With DFT (r2SCAN), we obtain for VIrGe (F-43m) (remark: without LO-TO splitting) an ω_max(Γ) of 239 cm⁻¹. With DFT (r2SCAN), we obtain for Ba5B4O10F2 (C2/c) a calculated energy band gap of 5.29 eV. Calculations on Sr3Au2Sn (P4/mmm) with DFT (r2SCAN) yield an interband part of Im ε(ω) at a photon energy of 0.5 eV of 47, an interband part of Im ε(ω) at a photon energy of 0.75 eV of 20, an interband part of Im ε(ω) at a photon energy of 1 eV of 12, an interband part of Im ε(ω) at a photon energy of 1.25 eV of 14, an interband part of Im ε(ω) at a photon energy of 1.5 eV of 14 and an interband part of Im ε(ω) at a photon energy of 2 eV of 8.4. Calculations on La3ZnSn2 (Pnma) with DFT (r2SCAN) yield a saturation magnetic polarisation J_s of 0.065 T and a P(E_F) of 71 %. With r2SCAN with spin–orbit coupling, we obtain for holes in the valence band of ScAl3N4 (Cm) a Seebeck coefficient at 600 K and a carrier concentration of 1e+18 cm⁻³ of 829 μV/K, a Seebeck coefficient at 600 K and a carrier concentration of 1e+19 cm⁻³ of 631 μV/K, a Seebeck coefficient at 600 K and a carrier concentration of 1e+20 cm⁻³ of 433 μV/K and a Seebeck coefficient at 600 K and a carrier concentration of 1e+21 cm⁻³ of 238 μV/K. Calculations on V2Si (I4/mcm) (on the lattice of Mo2Si) with PBEsol+DMFT yield a largest long-lived d-shell local moment in the paramagnetic state of 0.364 μB, a maximum short-time (τ = 0) d-shell moment of 1.976 μB and an effective mass enhancement of 1.414. With HISS, we obtain for Tl2PtCl4Br2 (101) (I4/mmm) (17.1 Å film) a calculated energy band gap of 3.10 eV. With r2SCAN+rVV10, we obtain for Tl3La2HoTe6 (C2/m) a volume of 36.1 Å³ per atom. With r2SCAN+rVV10, we obtain for UNCl (C2/m) a Fermi-level DOS including spin-orbit effects of 0.82 per eV per atom. With r2SCAN with HSE06 band edges, we obtain for the point defect O_F in ZnTiF6 (R-3) a (+2/+1) double donor level below the conduction band of 5.68 eV, a (+1/0) donor level above the valence band of 1.81 eV, a (+1/0) donor level below the conduction band of 4.73 eV, a (0/-1) acceptor level above the valence band of 3.25 eV and a (0/-1) acceptor level below the conduction band of 3.29 eV. With DFT (r2SCAN), we obtain for Ba3NiO4 (R-3c) a maximum local spin moment of 1.304 μB. With DFT (r2SCAN), we obtain for NiZn2 (Cmcm) a compression modulus of 144 GPa. With DFT (r2SCAN), we obtain for Sr8AuGa2 (Cm) an Au 5d orbital occupancy per atom of 9.9, a gold 5d band centre (filled states only, Fermi level at zero) of -4.60 eV, a Ga 4s orbital occupancy per atom of 1.7, a gallium 4s band centre (filled states only, Fermi level at zero) of -5.63 eV, a Ga 4p orbital occupancy per atom of 3.5 and a gallium 4p band centre (filled states only, Fermi level at zero) of -0.90 eV. Calculations on AgCu7O4 (C2/m) with DFT (PBEsol) yield a calculated energy band gap of 0.58 eV. Calculations on RbTe (P-62m) (at 2 GPa) with CHGNet 0.3.0 (machine-learned potential) (remark: doubtful) yield a volume of 40.6 Å³ per atom. With DFT (r2SCAN), we obtain for ErMn4Al8 (I4/mmm) a maximum atomic-sphere spin moment excluding 4f moments of 2.71 μB and a relative energy of the lowest-lying non-altermagnetic spin structure (lowest altermagnet taken as zero) of -70 meV per magnetic atom. Calculations on a self-trapped hole (STH) in monoclinic BiScO3 with DFT (r2SCAN) yield a self-trapping energy of 0.54 eV, a trap level above the valence band edge of 1.54 eV and a lattice deformation energy of 1.00 eV. With DFT (r2SCAN), we obtain for ZnScAlS4 (Imma) a K/μ of 2.14, a speed of sound (longitudinal) of 6.57 km/s, a speed of sound (transverse waves) of 3.53 km/s, a Debye velocity of 3.94 km/s, a θ_D of 437 K and a lower limit of lattice thermal conductivity of 1.1 W/(m K). Calculations on BaAl2O4 (10-10) (P6322) (outermost layer Al2O, subsurface 2 O, from the bulk band edges) with DFT (r2SCAN) yield an E_vac − E_CBM of 2.40 eV. Calculations on YScN2 (110) (I41/amd) (9.9 Å film) with hybrid DFT (HSE06) yield a calculated minimum vertical band gap of 1.854 eV. Calculations on LaY2Se4 (Cmcm) with hybrid DFT (HSE06) yield a calculated energy band gap of 0.00 eV. With hybrid DFT (HSE06), we obtain for AmCm4O10 (R-3m) a calculated E_g (one spin channel) of 5.43 eV. With DFT (r2SCAN), we obtain for Pd3Au4Bi (I4/mmm) a compression modulus of 138 GPa. Calculations on CsZr2(AsO4)3 (R-3c) with DFT (r2SCAN) yield a total magnetic moment per atom of 0.00 Bohr magnetons per atom.